Calculated properties

| compound | symmetry | method | remark | calculated SOC-corrected band gap [eV] |
|---|---|---|---|---|
| tetragonal In9Ga2Bi | P4/mmm | r2SCAN meta-GGA | - | 0.00 |
| orthorhombic TmOsB4 | Pbam | r2SCAN meta-GGA | 4f levels left out | 0.00 |
| ScHf3C2Se2 | P3m1 | r2SCAN meta-GGA | - | 0.00 |
| hexagonal LaNiSbH2 | P63/mmc | HSE06 hybrid DFT | - | 0.00 |